* Ba2Zn6Ge3 (P-62m): r²SCAN partial DOS of Ba 5d states at EF per eV and Ba atom 0.52, partial DOS of Zn 3d states at EF per eV and Zn atom 0.006, partial DOS of Ge 4s states at EF per eV and Ge atom 0.008, partial DOS of Ge 4p states at EF per eV and Ge atom 0.18
* Zr2TiNi2Pd2As4 (Pm): r²SCAN partial DOS of Zr 4d states at EF per eV and Zr atom 0.24, partial DOS of Ti 3d states at EF per eV and Ti atom 0.43, partial DOS of Ni 3d states at EF per eV and Ni atom 0.19, partial DOS of Pd 4d states at EF per eV and Pd atom 0.081, partial DOS of As 4s states at EF per eV and As atom 0.005, partial DOS of As 4p states at EF per eV and As atom 0.072
* Sc2AgAu4Al (R-3m): r²SCAN partial DOS of Sc 3d states at EF per eV and Sc atom 0.91, partial DOS of Ag 4d states at EF per eV and Ag atom 0.056, partial DOS of Au 5d states at EF per eV and Au atom 0.081, partial DOS of Al 3p states at EF per eV and Al atom 0.43
* Mg4Ir2GeSi (P-6m2): r²SCAN partial DOS of Ir 5d states at EF per eV and Ir atom 0.28, partial DOS of Ge 4s states at EF per eV and Ge atom 0.037, partial DOS of Ge 4p states at EF per eV and Ge atom 0.31, partial DOS of Si 3p states at EF per eV and Si atom 0.31
* MgPd6Au5 (Immm): r²SCAN partial DOS of Pd 4d states at EF per eV and Pd atom 0.54, partial DOS of Au 5d states at EF per eV and Au atom 0.16
* MnFeSi (P-62m): r²SCAN partial DOS of Mn 3d states at EF per eV and Mn atom 0.30, partial DOS of Fe 3d states at EF per eV and Fe atom 0.98, partial DOS of Si 3p states at EF per eV and Si atom 0.16
* Hf2PtCu3 (P4mm): r²SCAN partial DOS of Hf 5d states at EF per eV and Hf atom 0.55, partial DOS of Pt 5d states at EF per eV and Pt atom 0.13, partial DOS of Cu 3d states at EF per eV and Cu atom 0.057
* BaAsSe3 (Pna21): r2SCAN+rVV10 partial DOS of Ba 5d states at EF per eV and Ba atom 0.039, partial DOS of As 4s states at EF per eV and As atom 0.086, partial DOS of As 4p states at EF per eV and As atom 0.13, partial DOS of Se 4p states at EF per eV and Se atom 0.28
* PdAg12Au3 (P4/mmm): r²SCAN partial DOS of Pd 4d states at EF per eV and Pd atom 0.20, partial DOS of Ag 4d states at EF per eV and Ag atom 0.039, partial DOS of Au 5d states at EF per eV and Au atom 0.056
* TaNb2Au (P4mm): r²SCAN partial DOS of Ta 5d states at EF per eV and Ta atom 0.94, partial DOS of Nb 4d states at EF per eV and Nb atom 0.81, partial DOS of Au 5d states at EF per eV and Au atom 0.17
* ScHf2Sb (Cmcm): r²SCAN partial DOS of Sc 3d states at EF per eV and Sc atom 1.33, partial DOS of Hf 5d states at EF per eV and Hf atom 0.67, partial DOS of Sb 5s states at EF per eV and Sb atom 0.008, partial DOS of Sb 5p states at EF per eV and Sb atom 0.075
* BiSbAs (Cm): r2SCAN+rVV10 partial DOS of Bi 6s states at EF per eV and Bi atom 0.010, partial DOS of Bi 6p states at EF per eV and Bi atom 0.047, partial DOS of Sb 5s states at EF per eV and Sb atom 0.015, partial DOS of Sb 5p states at EF per eV and Sb atom 0.058, partial DOS of As 4s states at EF per eV and As atom 0.012, partial DOS of As 4p states at EF per eV and As atom 0.053